Calculated properties

| compound | space group | method | optical anisotropy Δn | refractive index | experimental value |
|---|---|---|---|---|---|
| GeCl | R-3m, rhombohedral | r²SCAN, of the electrons alone, at long wavelengths | 1.293 | 2.810 | - |
| metaboric acid | P2$_{1}$, monoclinic | r²SCAN, of the electrons alone, at long wavelengths | 0.066 | 1.646 | HBO2 (phase not stated): refractive index 1.62 (at 589 nm) |
| Ba2InUS6 | P21/c | PBEsol+U, on the structure from r²SCAN, of the electrons alone, at long wavelengths | 0.182 | 2.698 | - |
| Gd3InO6 | R-3 | HSE06, on the structure from r²SCAN+rVV10, of the electrons alone, at long wavelengths | 0.026 | 1.939 | - |
| dilead oxide sulfate | C2/m, monoclinic | r²SCAN0, of the electrons alone, at long wavelengths | 0.089 | 1.878 | refractive index 2.007 (lanarkite, at 589 nm) |